Compound	Space group	Functional	Result
AgCuInGaTe$_{4}$	I-4	AMSET without the carriers' screening of phonons (r²SCAN's bands fitted to HSE06's, with spin-orbit coupling)	Seebeck coefficient calculated with AMSET at 600 K and an electron concentration of 10¹⁹ cm⁻³ -121 uV/K; polar optical phonon scattering rate of electrons in the pure crystal at 600 K 21.3 per ps
LaNi$_{8}$Si$_{3}$	C2/c	r2SCAN	E$_{f}$ -0.53 eV atom⁻¹